Calculated properties

[r²SCAN] monoclinic AgScF4 (P21/c, monoclinic): rms vibrational amplitude of F in the a direction at 298 K = 0.153 Å, root-mean-square displacement of fluorine atoms along b at 298 K = 0.153 Å, rms displacement of F along c at 298 K = 0.146 Å
[r²SCAN] hexagonal La3AgGeS7 (P63, hexagonal): rms displacement of S along c at 298 K = 0.094 Å, square root of the mean-square displacement (MSD) of S along an axis normal to c at 298 K = 0.094 Å